Calculated properties

Calculations on TiGe2 in Cmcm with r2SCAN meta-GGA yield a conventional cell volume (Z = 4) of 193.2 Å³ and a volume per atom of 16.10 Å³.
Calculations on CsRb2Ir3S6 in Cm with DFT-LDA yield a conventional cell volume (24 atoms) of 490.4 Å³ and a volume per atom of 20.43 Å³.
Calculations on Pb3ZrSn2O9 in P4mm with DFT (PBEsol) yield a conventional cell volume (Z = 1) of 209.2 Å³ and a volume per atom of 13.95 Å³.
With r2SCAN meta-GGA, we obtain for Ti4Al3 in P6/mmm a conventional cell volume of 113.2 Å³, a number of formula units Z of 1 and a volume per atom of 16.17 Å³.
Calculations on L12 TaCo3 with MACE-MPA-0 (machine-learned potential) yield a conventional cell volume of 48.78 Å³, a number of atoms in the cell of 4 and a volume per atom of 12.19 Å³.
With r2SCAN meta-GGA, we obtain for Sr2Pd12Si7 in P-6 a conventional cell volume of 336.6 Å³ and a number of formula units Z of 1.
With r2SCAN+rVV10, we obtain for Ba6Bi2PS in P2_1/c a conventional cell volume of 840.6 Å³ and a number of formula units Z of 2.
Calculations on BaHfTeSe2 in Pnma with r2SCAN+rVV10 yield a conventional cell volume of 579.0 Å³ and a number of atoms in the cell of 20.
Calculations on GeSSe in P3m1 with PET-MAD-S 1.6+D3(BJ) (machine-learned potential) yield a conventional cell volume (3 atoms) of 63.40 Å³.
Calculations on Ga4PAs2Sb in R3m with HSE06 hybrid DFT yield a conventional cell volume (hexagonal axes) of 569.1 Å³ and a number of formula units Z of 3.
With MACE-MPA-0 (machine-learned potential), we obtain for LuGaGe in P-6m2 a conventional cell volume of 58.93 Å³ and a number of formula units Z of 1.
With r2SCAN+rVV10, we obtain for Rb2CaZnAs2 in Ibam a conventional cell volume of 712.6 Å³, a number of formula units Z of 4 and a volume per atom of 29.69 Å³.
Calculations on Ta2W3N5 in P-6m2 with r2SCAN+D3(BJ)-ATM yield a conventional cell volume of 103.6 Å³ and a number of atoms in the cell of 10.
With PBE0, we obtain for FeV2O4 in Fd-3m a conventional cell volume (56 atoms) of 607.0 Å³.
With SevenNet-0 (machine-learned potential), we obtain for MgSn3 in Cmmm a conventional cell volume (Z = 2) of 209.4 Å³.
Calculations on CaAg in P4/mmm with DFT-LDA yield a conventional cell volume of 45.48 Å³, a number of atoms in the cell of 2 and a volume per atom of 22.74 Å³.
With r2SCAN+rVV10, we obtain for LiSrP in Pnma a conventional cell volume (12 atoms) of 257.2 Å³.
With r2SCAN meta-GGA, we obtain for Ir2AlSi in P4/mmm a conventional cell volume of 53.56 Å³ and a number of formula units Z of 1.
Calculations on LiMgSn in P-6m2 with DFT (PBE) yield a conventional cell volume of 64.41 Å³ and a number of atoms in the cell of 3.
Calculations on Sc3GaO in Pm-3m with DFT-LDA yield a conventional cell volume of 77.20 Å³, a number of formula units Z of 1 and a volume per atom of 15.44 Å³.
With r2SCAN+U, we obtain for Li2NiMn2AlO8 in P2_1 a conventional cell volume of 263.5 Å³ and a number of formula units Z of 2.
Calculations on YScInN3 in Imm2 with PET-OMat-S (machine-learned potential) yield a conventional cell volume of 157.6 Å³ and a number of formula units Z of 2.
With HSE06 hybrid DFT, we obtain for Pb4CdSe2Te3 in Cm a conventional cell volume (20 atoms) of 621.7 Å³.
Calculations on Ag3Ga2AlSeS5 in P1 with r2SCAN meta-GGA yield a conventional cell volume of 525.6 Å³, a number of atoms in the cell of 24 and a volume per atom of 21.90 Å³.
With r2SCAN meta-GGA, we obtain for CaMg2Pd2Sn2 in R-3m a conventional cell volume (hexagonal axes, Z = 3) of 455.1 Å³.
Calculations on MgOBr in C2/m with rVV10 yield a conventional cell volume of 213.4 Å³, a number of formula units Z of 4 and a volume per atom of 17.78 Å³.
With r2SCAN+rVV10, we obtain for MnNi2Bi in Pmna a conventional cell volume (80 atoms) of 1422 Å³.
With r2SCAN meta-GGA, we obtain for ScNiC2 in P4/nmm a conventional cell volume of 81.27 Å³, a number of formula units Z of 2 and a volume per atom of 10.16 Å³.
With WC, we obtain for LuAgF4 in P4/mmm a conventional cell volume of 82.35 Å³ and a number of atoms in the cell of 6.
Calculations on matlockite-type lead bromide fluoride with r2SCAN meta-GGA yield a conventional cell volume of 135.2 Å³ and a number of formula units Z of 2.
Calculations on Ti3C2Ta in P6_3/mmc with r2SCAN meta-GGA yield a conventional cell volume of 156.0 Å³ and a number of formula units Z of 2.
Calculations on AgZn2InTe4 in I-42m with HSE06 hybrid DFT yield a conventional cell volume (16 atoms) of 504.2 Å³.